Computed values

Compound  Symmetry  Method  Result
Na3Ni2PdO6  C2/m  r2SCAN+U  E<sub>hull</sub> 0.0 meV per atom; DOS at E<sub>F</sub> 0.22 per eV per atom; Sommerfeld parameter γ from the bare DOS at E<sub>F</sub> 6.2 mJ/(mol K²); ρ 5.20 g/cc
Pd<sub>4</sub>Au<sub>3</sub>  Immm  r2SCAN  E<sub>hull</sub> 12 meV per atom; cohesive energy (E<sub>coh</sub>) 3.89 eV per atom; DOS at E<sub>F</sub> 0.93 per eV per atom; Sommerfeld parameter γ from the bare DOS at E<sub>F</sub> 15.33 mJ/(mol K²); ρ 15.08 g/cc; ΔH<sub>f</sub> (incl. SOC) -0.095 eV per atom
Ca<sub>2</sub>MgAg<sub>3</sub>  P-3m1  r2SCAN  E<sub>hull</sub> 40 meV per atom; cohesive energy (E<sub>coh</sub>) 2.65 eV per atom; DOS at E<sub>F</sub> 0.51 per eV per atom; Sommerfeld parameter γ from the bare DOS at E<sub>F</sub> 7.14 mJ/(mol K²); ρ 5.19 g/cc
Ti8Ni3Ru  P4/mmm  r2SCAN  E<sub>hull</sub> 10 meV per atom; cohesive energy (E<sub>coh</sub>) 5.15 eV per atom; DOS at E<sub>F</sub> 0.74 per eV per atom; Sommerfeld parameter γ from the bare DOS at E<sub>F</sub> 20.8 mJ/(mol K²); ρ 6.24 g/cc
Hf<sub>2</sub>Zn<sub>2</sub>Sn  Cmmm  r2SCAN  E<sub>hull</sub> 55 meV per atom; cohesive energy (E<sub>coh</sub>) 4.08 eV per atom; DOS at E<sub>F</sub> 0.45 per eV per atom; Sommerfeld parameter γ from the bare DOS at E<sub>F</sub> 5.30 mJ/(mol K²); ρ 10.98 g/cc; ΔH<sub>f</sub> (incl. SOC) -0.293 eV per atom
Sr<sub>6</sub>GaSi<sub>2</sub>  Immm  r2SCAN  E<sub>hull</sub> 79 meV per atom; cohesive energy (E<sub>coh</sub>) 2.89 eV per atom; DOS at E<sub>F</sub> 0.65 per eV per atom; Sommerfeld parameter γ from the bare DOS at E<sub>F</sub> 13.77 mJ/(mol K²); ρ 3.36 g/cc
Hg<sub>2</sub>Ga<sub>2</sub>Br<sub>7</sub>  Cm  r2SCAN+rVV10  E<sub>hull</sub> 87 meV per atom; cohesive energy (E<sub>coh</sub>) 2.31 eV per atom; DOS at E<sub>F</sub> 0.31 per eV per atom; Sommerfeld parameter γ from the bare DOS at E<sub>F</sub> 8.0 mJ/(mol K²); ρ 5.21 g/cc; ΔH<sub>f</sub> (incl. SOC) -0.668 eV per atom
Au<sub>6</sub>Zn<sub>2</sub>Sn  C2/m  r2SCAN  E<sub>hull</sub> 73 meV per atom; cohesive energy (E<sub>coh</sub>) 3.05 eV per atom; DOS at E<sub>F</sub> 0.29 per eV per atom; Sommerfeld parameter γ from the bare DOS at E<sub>F</sub> 6.21 mJ/(mol K²); ρ 14.48 g/cc; ΔH<sub>f</sub> (incl. SOC) -0.083 eV per atom
VPd<sub>2</sub>Pt<sub>3</sub>  P2<sub>1</sub>/m  r2SCAN  E<sub>hull</sub> 14 meV per atom; cohesive energy (E<sub>coh</sub>) 5.33 eV per atom; DOS at E<sub>F</sub> 0.88 per eV per atom; Sommerfeld parameter γ from the bare DOS at E<sub>F</sub> 12.42 mJ/(mol K²); ρ 15.92 g/cc; ΔH<sub>f</sub> (incl. SOC) -0.335 eV per atom
Zn<sub>8</sub>Ga  I4/mmm  r2SCAN  E<sub>hull</sub> 44 meV per atom; cohesive energy (E<sub>coh</sub>) 1.58 eV per atom; DOS at E<sub>F</sub> 0.27 per eV per atom; Sommerfeld parameter γ from the bare DOS at E<sub>F</sub> 5.76 mJ/(mol K²); ρ 7.46 g/cc
Y<sub>3</sub>ZnIn<sub>3</sub>Ge<sub>2</sub>  P-62m  r2SCAN  E<sub>hull</sub> 79 meV per atom; cohesive energy (E<sub>coh</sub>) 3.83 eV per atom; DOS at E<sub>F</sub> 0.36 per eV per atom; Sommerfeld parameter γ from the bare DOS at E<sub>F</sub> 7.56 mJ/(mol K²); ρ 6.75 g/cc
MnFe<sub>3</sub>  I4/mmm  r2SCAN  E<sub>hull</sub> 106 meV per atom; cohesive energy (E<sub>coh</sub>) 4.20 eV per atom; DOS at E<sub>F</sub> 0.43 per eV per atom; Sommerfeld parameter γ from the bare DOS at E<sub>F</sub> 4.04 mJ/(mol K²); ρ 7.52 g/cc
PtSbAs  P2<sub>1</sub>/c  r2SCAN  E<sub>hull</sub> 42 meV per atom; cohesive energy (E<sub>coh</sub>) 4.22 eV per atom; DOS at E<sub>F</sub> 0.14 per eV per atom; Sommerfeld parameter γ from the bare DOS at E<sub>F</sub> 0.96 mJ/(mol K²); ρ 10.23 g/cc; ΔH<sub>f</sub> (incl. SOC) -0.511 eV per atom
La<sub>2</sub>NiAg<sub>2</sub>  C2/m  r2SCAN  E<sub>hull</sub> 37 meV per atom; cohesive energy (E<sub>coh</sub>) 3.91 eV per atom; DOS at E<sub>F</sub> 0.57 per eV per atom; Sommerfeld parameter γ from the bare DOS at E<sub>F</sub> 6.75 mJ/(mol K²); ρ 7.41 g/cc
La<sub>2</sub>Pd<sub>4</sub>GaAs<sub>3</sub>  P-4m2  r2SCAN  E<sub>hull</sub> 59 meV per atom; cohesive energy (E<sub>coh</sub>) 4.58 eV per atom; DOS at E<sub>F</sub> 0.42 per eV per atom; Sommerfeld parameter γ from the bare DOS at E<sub>F</sub> 9.8 mJ/(mol K²); ρ 8.49 g/cc
ScAgSn  P-62m  r2SCAN  E<sub>hull</sub> 8 meV per atom; cohesive energy (E<sub>coh</sub>) 3.88 eV per atom; DOS at E<sub>F</sub> 0.18 per eV per atom; Sommerfeld parameter γ from the bare DOS at E<sub>F</sub> 1.29 mJ/(mol K²); ρ 7.05 g/cc; ΔH<sub>f</sub> (incl. SOC) -0.493 eV per atom
Ta3V2B6  Cmmm  r2SCAN  E<sub>hull</sub> 16 meV per atom; cohesive energy (E<sub>coh</sub>) 7.25 eV per atom; DOS at E<sub>F</sub> 0.28 per eV per atom; Sommerfeld parameter γ from the bare DOS at E<sub>F</sub> 7.4 mJ/(mol K²); ρ 10.84 g/cc; ΔH<sub>f</sub> (incl. SOC) -0.855 eV per atom
CaPd<sub>5</sub>Sb<sub>2</sub>  Immm  r2SCAN  E<sub>hull</sub> 90 meV per atom; cohesive energy (E<sub>coh</sub>) 4.02 eV per atom; DOS at E<sub>F</sub> 0.60 per eV per atom; Sommerfeld parameter γ from the bare DOS at E<sub>F</sub> 11.28 mJ/(mol K²); ρ 8.67 g/cc; ΔH<sub>f</sub> (incl. SOC) -0.552 eV per atom
Sc<sub>4</sub>Ru<sub>3</sub>Cu  P4/mmm  r2SCAN  E<sub>hull</sub> 0.0 meV per atom; cohesive energy (E<sub>coh</sub>) 5.42 eV per atom; DOS at E<sub>F</sub> 0.47 per eV per atom; Sommerfeld parameter γ from the bare DOS at E<sub>F</sub> 8.88 mJ/(mol K²); ρ 6.92 g/cc
Hf<sub>4</sub>MoAl<sub>3</sub>  P4/mmm  r2SCAN  E<sub>hull</sub> 101 meV per atom; cohesive energy (E<sub>coh</sub>) 5.54 eV per atom; DOS at E<sub>F</sub> 0.52 per eV per atom; Sommerfeld parameter γ from the bare DOS at E<sub>F</sub> 9.84 mJ/(mol K²); ρ 9.98 g/cc; ΔH<sub>f</sub> (incl. SOC) -0.308 eV per atom
TiGa<sub>6</sub>  P6<sub>3</sub>/mmc  r2SCAN  E<sub>hull</sub> 0.0 meV per atom; cohesive energy (E<sub>coh</sub>) 3.33 eV per atom; DOS at E<sub>F</sub> 0.38 per eV per atom; Sommerfeld parameter γ from the bare DOS at E<sub>F</sub> 6.30 mJ/(mol K²); ρ 6.52 g/cc
ScMg<sub>2</sub>Ni  I4/mmm  r2SCAN  E<sub>hull</sub> 48 meV per atom; cohesive energy (E<sub>coh</sub>) 3.22 eV per atom; DOS at E<sub>F</sub> 0.61 per eV per atom; Sommerfeld parameter γ from the bare DOS at E<sub>F</sub> 5.80 mJ/(mol K²); ρ 3.36 g/cc
Mn<sub>5</sub>Rh<sub>6</sub>As  Immm  r2SCAN  E<sub>hull</sub> 0.0 meV per atom; cohesive energy (E<sub>coh</sub>) 4.79 eV per atom; DOS at E<sub>F</sub> 0.51 per eV per atom; Sommerfeld parameter γ from the bare DOS at E<sub>F</sub> 14.3 mJ/(mol K²); ρ 9.60 g/cc
Ca<sub>4</sub>RhN  C2/c  r2SCAN  E<sub>hull</sub> 102 meV per atom; cohesive energy (E<sub>coh</sub>) 3.61 eV per atom; DOS at E<sub>F</sub> 0.41 per eV per atom; Sommerfeld parameter γ from the bare DOS at E<sub>F</sub> 5.82 mJ/(mol K²); ρ 3.17 g/cc
Y2Ni4CuAs3  P-4m2  r2SCAN  E<sub>hull</sub> 34 meV per atom; cohesive energy (E<sub>coh</sub>) 4.72 eV per atom; DOS at E<sub>F</sub> 0.49 per eV per atom; Sommerfeld parameter γ from the bare DOS at E<sub>F</sub> 11.5 mJ/(mol K²); ρ 7.58 g/cc
Ba2Pd4Al3  Cmce  r2SCAN  E<sub>hull</sub> 142 meV per atom; cohesive energy (E<sub>coh</sub>) 4.10 eV per atom; DOS at E<sub>F</sub> 0.45 per eV per atom; Sommerfeld parameter γ from the bare DOS at E<sub>F</sub> 9.63 mJ/(mol K²); ρ 6.90 g/cc
Hf<sub>2</sub>NiGa<sub>3</sub>  Cm  r2SCAN  E<sub>hull</sub> 27 meV per atom; cohesive energy (E<sub>coh</sub>) 4.88 eV per atom; DOS at E<sub>F</sub> 0.40 per eV per atom; Sommerfeld parameter γ from the bare DOS at E<sub>F</sub> 5.70 mJ/(mol K²); ρ 10.73 g/cc; ΔH<sub>f</sub> (incl. SOC) -0.566 eV per atom
Ni<sub>3</sub>CuGe  Cmcm  r2SCAN  E<sub>hull</sub> 73 meV per atom; cohesive energy (E<sub>coh</sub>) 4.47 eV per atom; DOS at E<sub>F</sub> 0.50 per eV per atom; Sommerfeld parameter γ from the bare DOS at E<sub>F</sub> 5.90 mJ/(mol K²); ρ 9.30 g/cc
CaCo<sub>3</sub>P<sub>2</sub>  C2/m  r2SCAN  E<sub>hull</sub> 64 meV per atom; cohesive energy (E<sub>coh</sub>) 4.49 eV per atom; DOS at E<sub>F</sub> 0.34 per eV per atom; Sommerfeld parameter γ from the bare DOS at E<sub>F</sub> 4.86 mJ/(mol K²); ρ 5.67 g/cc
SrSc<sub>4</sub>Ni<sub>5</sub>  P4/mmm  r2SCAN  E<sub>hull</sub> 108 meV per atom; cohesive energy (E<sub>coh</sub>) 4.43 eV per atom; DOS at E<sub>F</sub> 0.59 per eV per atom; Sommerfeld parameter γ from the bare DOS at E<sub>F</sub> 14.0 mJ/(mol K²); ρ 5.52 g/cc
La<sub>5</sub>Au<sub>2</sub>Sn  I4/mcm  r2SCAN  E<sub>hull</sub> 14 meV per atom; cohesive energy (E<sub>coh</sub>) 4.45 eV per atom; DOS at E<sub>F</sub> 0.85 per eV per atom; Sommerfeld parameter γ from the bare DOS at E<sub>F</sub> 16.08 mJ/(mol K²); ρ 8.06 g/cc; ΔH<sub>f</sub> (incl. SOC) -0.756 eV per atom
Ag<sub>4</sub>MnSe<sub>4</sub>  I-42m  r2SCAN  E<sub>hull</sub> 82 meV per atom; cohesive energy (E<sub>coh</sub>) 2.99 eV per atom; DOS at E<sub>F</sub> 0.21 per eV per atom; Sommerfeld parameter γ from the bare DOS at E<sub>F</sub> 4.50 mJ/(mol K²); ρ 6.58 g/cc